First-principles data

With r²SCAN, harmonic, we obtain for stannite-type Cu₂CdSnTe₄ an upper limit of the r2SCAN phonon spectrum of 192 cm-1, a lowest wavenumber of the cell-doubling phonons calculated with r2SCAN (negative if imaginary) of 34 cm-1, an upper-to-lower edge frequency ratio of the lowest phonon band gap (r2SCAN, 1 if no gap) of 1.06, an RMS displacement of Sn along one axis at 0 K (r2SCAN) of 0.0401 angstrom, an average vibrational frequency of Sn (r2SCAN) of 127 cm-1 and a tin mean force constant ⟨F⟩ calculated with r2SCAN of 139 N/m. With r²SCAN, harmonic, we obtain for LaIr₂Ge₂ (lanthanum iridium germanide) (P4/nmm) an upper limit of the r2SCAN phonon spectrum of 263 cm-1, a lowest wavenumber of the cell-doubling phonons calculated with r2SCAN (negative if imaginary) of 37 cm-1, an upper-to-lower edge frequency ratio of the lowest phonon band gap (r2SCAN, 1 if no gap) of 1.11, an RMS displacement of Ge along one axis at 0 K (r2SCAN) of 0.0381 angstrom, an average vibrational frequency of Ge (r2SCAN) of 190 cm-1 and a germanium mean force constant ⟨F⟩ calculated with r2SCAN of 167 N/m. With r²SCAN, harmonic, we obtain for CaZr₅O₁₁ (calcium zirconium oxide) (Cmcm) an upper limit of the r2SCAN phonon spectrum of 850 cm-1, a wavenumber of the lowest-lying phonon that doubles the primitive unit cell at the r2SCAN level (negative for an unstable mode) of 27 cm-1 and an upper-to-lower edge frequency ratio of the lowest phonon band gap (r2SCAN, 1 if no gap) of 1. Calculations on HfNb3C4 (Pm-3m) with r²SCAN, harmonic yield an upper limit of the r2SCAN phonon spectrum of 728 cm-1, a lowest wavenumber of the cell-doubling phonons calculated with r2SCAN (negative if imaginary) of 32 cm-1, an upper-to-lower edge frequency ratio of the lowest phonon band gap (r2SCAN, 1 if no gap) of 2.05 and a volumetric lattice heat capacity CV/V at 298 K from r2SCAN harmonic phonons of 2.683 MJ/(m³·K).